Calculated properties

Compound	Symmetry	System	Method	Cleavage energy [J/m²]
SnGeS2Se2	Pm	sheet, 4 layers	PET-MAD-S 1.6+D3(BJ) (machine-learned potential)	0.38
ordered Sn0.5Ge0.5S0.5Se0.5	Pm, no. 6	2D sheet, 2 layers thick	rVV10	0.49